DFT results

- orthorhombic CsBa2SnS4 in #63: r²SCAN+rVV10 energy above hull 69 meV/atom, cohesive energy 4.29 eV/atom, states at Fermi level 0.05 per eV per atom, unenhanced Sommerfeld coefficient 0.96 mJ/(mol K²), density 4.01 g/cm³, formation energy with spin-orbit coupling -1.666 eV/atom
- triclinic V2Pd13 in #2: r2SCAN energy above hull 20 meV/atom, cohesive energy 4.35 eV/atom, states at Fermi level 0.88 per eV per atom, unenhanced Sommerfeld coefficient 31.0 mJ/(mol K²), density 11.2 g/cm³